rock-salt RbBr (Fm-3m)
functional: DFT-PBE
cell volume V: 345.1 Å³
number of atoms in the cell: 8